Computed values

According to r2SCAN, MgS$_{2}$ in No. 166 has an average ε$_{∞}$ of 5.383 and a static refractive index n(0) averaged over directions of 2.320.